DFT results

GGA-PBEsol predicts that Zn2InPN4 in Pmn21 has a volume of the unit cell (Z = 2) of 182.9 Å³.
r²SCAN gives MnRuTa2 in P4/mmm a volume of the unit cell (Z = 1) of 59.73 Å³ and a volume per atom of 14.93 Å³.
r²SCAN predicts that Al2Ni3Ta in P4/mmm has a volume of the unit cell (Z = 1) of 74.82 Å³.
GGA-PBE predicts that L12 Pd3Ti in Pm-3m has a volume of the unit cell of 60.55 Å³ and a number of formula units Z of 1.
r2SCAN+rVV10 gives InPd2Se3 in P-3m1 a volume of the unit cell of 248.5 Å³ and a number of formula units Z of 2.
r²SCAN gives CVMo in P2/m a volume of the unit cell (Z = 2) of 69.87 Å³ and a volume per atom of 11.64 Å³.
PET-MAD-S 1.6 (machine-learned potential) predicts that N5Sc4Y in C2/m has a volume of the unit cell (Z = 2) of 238.3 Å³.
revTPSS gives Al2AsSb in C222 a volume of the unit cell of 624.7 Å³, a number of formula units Z of 6 and a volume per atom of 26.03 Å³.
r²SCAN gives GaNTi3 in P4/mbm a volume of the unit cell of 136.6 Å³ and a number of atoms in the cell of 10.
r2SCAN+rVV10 predicts that BaMgSe2 in Cmc2_1 has a volume of the unit cell of 512.6 Å³ and a number of atoms in the cell of 16.
PBEsol+D4 predicts that AuTe2Tl in I-4m2 has a volume of the unit cell of 220.5 Å³, a number of atoms in the cell of 8 and a volume per atom of 27.56 Å³.
r2SCAN+rVV10 gives AlAsO6Zn2 in Cmcm a volume of the unit cell of 832.0 Å³ and a number of atoms in the cell of 80.
r²SCAN predicts that CrSi2 in I4/mmm has a volume of the unit cell of 69.66 Å³ and a number of atoms in the cell of 6.
SevenNet-0 (machine-learned potential) gives Ge2MoNi2Pd in P4mm a volume of the unit cell (6 atoms) of 83.08 Å³.
r2SCAN+rVV10 gives Ba3Hf2Se7 in Cmmm a volume of the unit cell of 699.1 Å³ and a number of atoms in the cell of 24.
LDA predicts that CN2NbW2 in P-6m2 has a volume of the unit cell (Z = 1) of 61.17 Å³ and a volume per atom of 10.20 Å³.